| formula | symmetry | case | functional | remark | result |
|---|---|---|---|---|---|
| CsCl-type AuMg | - | - | r2SCAN | - | superconducting energy gap 0.020 meV; London length λL 26 nm; coherence length 11000 nm; electronic specific heat coefficient γ including electron-phonon enhancement 1.7 mJ/(K² mol of formula units); N(EF) for both spins 0.26 per eV per atom; ħω_p 9.0 eV |
| Sn2Zn2AsP3 | C2 | interstitial H (H_{i}) | r2SCAN with HSE06 band edges | - | transition level (+1/-1) above Ev 1.07 eV; transition level (+1/-1) below Ec 0.32 eV |
| GaZn3Au4Sr2 | C222 | Al replacing Zn (AlZn) (4-fold site), substituted fraction x = 1/9 | r2SCAN | - | DOS near EF (about ±0.4 eV) 0.404 states/eV per atom |
| Cs2Sb | Pnma | - | r2SCAN+rVV10 shifted to the HSE06 gap | - | RI (long-wavelength limit) 2.61; optical dielectric constant 6.82; n at 589 nm 3.01; double refraction at long wavelengths 0.260; Δn(589 nm) 0.327; absorption threshold for vertical transitions at α = 1 μm⁻¹ 1.10 eV |
| GaAs/ZnCdS (68.75% Zn) heterojunction, strained to GaAs (110) | - | - | HSE06 + spin-orbit coupling | this method failed a lab check: barrier for electrons | Ec(Zn0.6875Cd0.3125S) - Ec(GaAs) -0.186 eV |
| MgCuCsF6 | Imma | - | r2SCAN | - | NN Cu–F separation 1.87 Å; NN Mg–F separation 1.94 Å; NN Cs–F separation 3.05 Å |
| hexagonal Tm (10-10) on a tetragonal CaMoO4 (001) substrate | - | - | r2SCAN+rVV10 | - | shortest nearest-neighbor distance across the interface 2.12 Å; dipole-induced potential shift at the interface -0.43 eV |
| antiperovskite InSc3N | - | - | the RPA on the bulk modulus (on r2SCAN's orbitals) | - | bulk modulus in the random-phase approximation 113.1 GPa |
| Mo2FePt | P4/mmm | - | r2SCAN + spin-orbit coupling | - | MAE per unit volume -0.82 MJ/m³; magnetic anisotropy ΔE -0.29 meV per magnetic atom |
| Ti4AlC2Se | P-6m2 | - | PET-OMAD-S (machine-learned potential) | - | formation energy -0.95 eV/atom |
| In3Pd2Ca2 | C2/m | - | r2SCAN | - | 3d-projected local density of states at the Fermi level per eV per calcium atom 0.28; 4d-projected local density of states at the Fermi level per eV per palladium atom 0.15; 5s-projected local density of states at the Fermi level per eV per indium atom 0.043; 5p-projected local density of states at the Fermi level per eV per indium atom 0.45 |
| USr2Cs3Se6 | C2/m | - | r2SCAN+rVV10 | - | mass-specific isochoric heat capacity at 298 K 0.227 J/(g K) |
| Co3Si | Cmcm | (001) face, 10.9 Å thin film | BLYP | - | DOS near EF (about ±0.2 eV) 0.932 states/eV per atom; maximum local spin moment 1.695 μ_B |
| GaInPSb | R3m | +3.6% [0001] uniaxial strain | r2SCAN+rVV10 | - | theoretical bandgap 0.00 eV |
| alpha-quartz-type BeF2 | - | T/K = 300 | r2SCAN | - | volumetric heat capacity at constant volume 2.54 MJ/(m³ K) |
| TmVO4 | I41/amd | at 300 K | r2SCAN | - | phonon frequency below which 50% of the heat is carried for a grain size of 100 nm 80 cm⁻¹; phonon frequency below which 90% of the heat is carried for a grain size of 100 nm 309 cm⁻¹ |